At the PBE level, Ba3Hf3Al2C2 (space group P-4m2) shows a conventional cell volume of 247.7 Å³ and a number of atoms in the cell of 10.
According to r2SCAN, InZr4N3 (space group P6_3/mmc) has a conventional cell volume of 235.4 Å³ and a number of formula units Z of 2.
According to rev-vdW-DF2, MoZrSnSe6 (space group P312) has a conventional cell volume (Z = 1) of 217.1 Å³ and a volume per atom of 24.13 Å³.
According to HSE06+D3, B32AsN31 (space group Imm2) has a conventional cell volume (128 atoms) of 1160 Å³.
According to MACE-MPA-0 (machine-learned potential), Sr2CN2Cl2 (space group C2/m) has a conventional cell volume of 302.7 Å³ and a number of atoms in the cell of 14.
According to BEEF-vdW, Ta2SiGe3 (space group Cm) has a conventional cell volume of 192.4 Å³ and a number of atoms in the cell of 12.
According to r²SCAN+rVV10, RhMnNi2Se8 (space group C2/m) (remark: not the ground state) has a conventional cell volume (24 atoms) of 458.9 Å³.
According to r2SCAN, ErZnAsO (space group P4/nmm) has a conventional cell volume of 134.2 Å³, a number of atoms in the cell of 8 and a volume per atom of 16.78 Å³.